crystal & space group & functional & remark & result \\
\hline
Y$_3$Ni$_2$Ag & P4/mmm & GGA-PBEsol & - & cell volume 119.9 Å³; number of atoms in the cell 6 \\
ordered In$_{0.5}$Ga$_{0.25}$Al$_{0.25}$P & Cm & r2SCAN+D4 & - & cell volume (16 atoms) 364.4 Å³ \\
Ga$_2$NSb & P3m1 & SevenNet-l3i5 (machine-learned potential) & - & cell volume (Z = 4) 295.7 Å³ \\
ordered Ga$_{0.5}$Sc$_{0.5}$BN$_2$ & I-4m2 & PET-OMAD-S (machine-learned potential) & doubtful: it relaxed to a cell whose proportions differ from the given one's by over 8% & cell volume 151.8 Å³; number of atoms in the cell 16 \\
CsVOBr$_2$Cl$_2$ & C2 & mBEEF & - & cell volume 450.9 Å³; number of formula units Z 2 \\
LiPaO$_3$ & Cmcm & r2SCAN+rVV10 & - & cell volume 227.0 Å³; number of formula units Z 4; volume per atom 11.35 Å³ \\
TiCuB & R-3m & PET-OMat-S (machine-learned potential) & - & cell volume (hexagonal axes, Z = 6) 211.3 Å³ \\
CaPdCu$_2$Be$_2$ & Cmmm & r²SCAN & - & cell volume (Z = 2) 166.9 Å³; volume per atom 13.91 Å³ \\
TaNb$_6$Ni$_6$ & R-3m & r²SCAN & - & cell volume (hexagonal axes) 558.5 Å³; number of atoms in the cell 39 \\
Sn$_5$Si$_3$ & Cm & r²SCAN & - & cell volume 465.5 Å³; number of formula units Z 2; volume per atom 29.09 Å³ \\
YCuZnGe$_2$ & I4mm & PET-OMat-S (machine-learned potential) & - & cell volume (10 atoms) 183.7 Å³ \\
stannite-type Cu$_2$HgGeS$_4$ & - & HSE & - & cell volume 322.9 Å³; number of formula units Z 2 \\
ScAl$_3$C$_3$ & R3m & r²SCAN & - & cell volume (hexagonal axes, Z = 3) 244.7 Å³ \\
LuFeSi & Pnma & r²SCAN & - & cell volume 186.6 Å³; number of atoms in the cell 12; volume per atom 15.55 Å³ \\
CaBi$_2$Te$_4$ & R-3m & r²SCAN & - & cell volume (hexagonal axes) 748.6 Å³; number of formula units Z 3 \\
In$_5$Ga$_2$P$_7$ & I-4m2 & GGA-PBEsol & - & cell volume 666.7 Å³; number of atoms in the cell 28 \\